Computed values

According to r2SCAN+U, Mn₃O₁₀Sr₄ in Cmce has an E_hull of 4 meV/atom and a density ρ of 5.24 g/cc.
According to r²SCAN, MgNpO₆Sc in P3̄1c has an E_hull of 100 meV/atom, a cohesive energy of 6.01 eV per atom, a density ρ of 6.13 g/cc and a ΔH_f (incl. SOC) of -3.044 eV per atom.
At the r²SCAN level, Lu₃O₇Ta in Pnma shows an E_hull of 31 meV/atom, a cohesive energy of 7.36 eV per atom, a density ρ of 9.72 g/cc and a ΔH_f (incl. SOC) of -3.641 eV per atom.
According to r²SCAN, AgO₈RuS₂ in C2/m has an E_hull of 0.0 meV/atom, a cohesive energy of 4.31 eV per atom and a density ρ of 4.37 g/cc.
According to r²SCAN, CuF₆K in C2/m has an E_hull of 45 meV/atom, a cohesive energy of 2.88 eV per atom and a density ρ of 3.18 g/cc.
According to r²SCAN, Ag₂GaS₄Sc in I4̄ has an E_hull of 74 meV/atom, a cohesive energy of 4.01 eV per atom and a density ρ of 4.16 g/cc.
At the r2SCAN+rVV10 level, C₁₂H₁₂AgN₃O₅ in P1̄ shows an E_hull of 376 meV/atom, a cohesive energy of 4.79 eV per atom and a density ρ of 2.11 g/cc.
According to r2SCAN+U, Ba₃Cr₂O₉W in P6₃/mmc has an E_hull of 0.0 meV/atom and a density ρ of 7.07 g/cc.
At the r2SCAN+rVV10 level, Cu₂MnSe₂SnTe₂ in C2 shows an E_hull of 54 meV/atom, a cohesive energy of 3.55 eV per atom, a density ρ of 5.70 g/cc and a ΔH_f (incl. SOC) of -0.346 eV per atom.
According to r2SCAN+rVV10, CdZn4Te4S in Imm2 has an E_hull of 28 meV/atom, a cohesive energy of 2.71 eV per atom, a density ρ of 5.56 g/cc and a ΔH_f (incl. SOC) of -0.583 eV per atom.
At the r2SCAN+rVV10 level, C₁₆H₁₇ClO₄ in P1̄ shows an E_hull of 243 meV/atom, a cohesive energy of 4.83 eV per atom and a density ρ of 1.42 g/cc.
According to r2SCAN+rVV10, C₁₅H₁₇FeI₂N₂O₃ in P1̄ has an E_hull of 259 meV/atom, a cohesive energy of 4.70 eV per atom, a density ρ of 2.23 g/cc and a ΔH_f (incl. SOC) of -0.166 eV per atom.
At the r2SCAN+U level, Ag₂Cl₈Ni₃ in C2/m shows an E_hull of 26 meV/atom and a density ρ of 4.04 g/cc.
At the r²SCAN level, Cr₂O₇Sr in P4₂/nmc shows an E_hull of 0.0 meV/atom, a cohesive energy of 5.07 eV per atom and a density ρ of 3.38 g/cc.
At the r2SCAN+rVV10 level, Br₄Cl₂Cs₂Tc in C2/m shows an E_hull of 33 meV/atom, a cohesive energy of 3.34 eV per atom and a density ρ of 4.37 g/cc.
At the r2SCAN+rVV10 level, Cl₈NpPb₂ in C2/m shows an E_hull of 33 meV/atom, a cohesive energy of 3.72 eV per atom, a density ρ of 4.81 g/cc and a ΔH_f (incl. SOC) of -1.699 eV per atom.